Crystal; Symmetry; Method; Remark; Result
dolomite-type SrSn(BO₃)₂; -; r2SCAN+rVV10; -; "unit cell volume (hexagonal axes) 353.7 Å³; number of formula units Z 3"
CaFe3O5; Cmcm; r2SCAN+U; -; cell volume (36 atoms) 385.6 Å³
TaCl₂I₂; #71; rev-vdW-DF2; -; "unit cell volume 598.0 Å³; number of formula units Z 4; volume per atom 29.90 Å³"
LaMn₂AlGaC; #99; SCAN+rVV10; -; "unit cell volume 95.61 Å³; number of formula units Z 1; volume per atom 15.93 Å³"
fct PtFe; -; SevenNet-0 (machine-learned potential); not the ground state; "volume of the unit cell (Z = 1) 28.10 Å³; volume per atom 14.05 Å³"
Cr3Si-type Mo₃Sn; -; HSE; -; volume of the unit cell (Z = 2) 130.4 Å³
RbAgIn₂Br₈; #2; PBEsol+D3(BJ); -; conventional cell volume (12 atoms) 347.4 Å³
GeCl₂; #91; rev-vdW-DF2; -; volume of the unit cell (Z = 4) 333.6 Å³
RbCuCoCl₄; #11; r2SCAN+U+rVV10; -; "unit cell volume 345.5 Å³; number of formula units Z 2; volume per atom 24.68 Å³"
SrAuAl; #129; r²SCAN; -; cell volume V (Z = 2) 148.1 Å³
CeZr₃; #221; GGA-PBE; -; "unit cell volume 97.76 Å³; number of atoms in the cell 4"
GaNbC₂; #186; GGA-PBE; -; "unit cell volume 111.2 Å³; number of formula units Z 2"
CoNi₄Cu; #123; EAM (force field); -; "unit-cell volume 66.52 Å³; number of formula units Z 1"
Mg₂NbPd₃; #123; r²SCAN; -; "cell volume 94.45 Å³; number of formula units Z 1"
BaAuSb; #194; r²SCAN; -; "volume of the conventional unit cell 188.0 Å³; number of formula units Z 2"
cubic Hf₃N₄; #220; r2SCAN, at 300 K with vibrations; -; "unit-cell volume 305.5 Å³; number of formula units Z 4"
PtPd2Ni6; C2/m; EAM (force field); -; "volume of the conventional unit cell 219.1 Å³; number of atoms in the cell 18"
SmNi₂Ge₂; #139; r²SCAN; -; unit cell volume (10 atoms) 163.4 Å³
InGa₅Bi₆; #12; GGA-PBEsol; -; "unit cell volume 613.7 Å³; number of formula units Z 2; volume per atom 25.57 Å³"
CsFeAlH₆; #12; r2SCAN+rVV10; -; "unit cell volume 250.4 Å³; number of atoms in the cell 18"
PbLa2Br8; C2/m; r2SCAN+rVV10; -; "cell volume 720.5 Å³; number of formula units Z 2; volume per atom 32.75 Å³"
Hf₂ZrTiO₈; #115; PET-OMat-S (machine-learned potential); -; "unit cell volume 132.8 Å³; number of formula units Z 1"
KRb₂Cu₃P₂; #166; HSE; -; unit cell volume (hexagonal axes, Z = 3) 622.7 Å³
MoSSe; #164; GFN1-xTB (tight binding); doubtful: it relaxed to a cell whose proportions differ from the given one's by over 8%; "unit cell volume 114.8 Å³; number of atoms in the cell 6; volume per atom 19.14 Å³"
BiInO3; Pna21; r2SCAN+D4; -; "volume of the conventional unit cell 279.9 Å³; number of atoms in the cell 20"
Li₃Fe₂O₅; #12; r²SCAN; -; "unit cell volume 339.6 Å³; number of atoms in the cell 40; volume per atom 8.490 Å³"
MgSnAsP; Cc; r2SCAN+rVV10; -; "volume of the conventional unit cell 416.5 Å³; number of formula units Z 4; volume per atom 26.03 Å³"
MgScPt; P21/m; PET-MAD-S 1.6 (machine-learned potential); -; "unit cell volume 111.1 Å³; number of formula units Z 2"
MgLi₂SnS₄; #121; r²SCAN; -; "conventional cell volume 353.2 Å³; number of atoms in the cell 16"
Hf₂OsAl₃; #194; HSE; -; "unit cell volume 200.2 Å³; number of formula units Z 2; volume per atom 16.69 Å³"
Lu2Pd3ZnSi4; P-4m2; r²SCAN; -; "unit cell volume (Z = 1) 165.4 Å³; volume per atom 16.54 Å³"
TaBGe₂; #156; LDA; -; "cell volume V 65.04 Å³; number of atoms in the cell 4"